| Crystal | Space group | Method | Elastic modulus c44 [GPa] | Elastic modulus c55 [GPa] | Elastic modulus c66 [GPa] | Elastic modulus c15 [GPa] | Elastic modulus c25 [GPa] | Elastic modulus c35 [GPa] |
|---|---|---|---|---|---|---|---|---|
| PtCoO4 | No. 14 | r2SCAN+U | 147 | 126 | 169 | 41.3 | -41.6 | 34.8 |
| AgW2O2F9 | P2/c | r2SCAN+rVV10 | 11.0 | 12.5 | 9.8 | 2.4 | -1.9 | 1.8 |